Calculated properties

ZnTe, diffusion of interstitial silicon, q = 0 by DFT-r2SCAN (remark: this method missed its lab check) → barrier to long-range migration in 3D 0.70 eV